Calculated properties

We ran r²SCAN+rVV10 on a small electron polaron in o'-P<sub>2</sub>O<sub>5</sub> (Pnma, orthorhombic) and found that its hopping barrier is 1.26 eV.